Simulation summary

- monoclinic Cl4Sn in P2_1/c, Sb atom occupying a Sn lattice site (SbSn): the study of a defect in HSE06 (with r²SCAN+rVV10's lattice and size correction) HSE06 acceptor ionisation energy of the defect, measured from the top of the valence band 2.96 eV, deepest defect level from the nearest band edge (HSE06) 2.24 eV, dopant donor ionisation energy from the conduction-band edge calculated with HSE06 2.58 eV